Computed values

compound, space group, system, theory, remark, result
Ca2AuO2Br, R-3m, -, DFT (PBEsol), without LO-TO splitting, highest zone-center phonon 602 cm⁻¹
DyRu0.25Co0.75Si, Pnma, randomly mixed alloy, DFT (r2SCAN), -, formation energy -0.7 eV per atom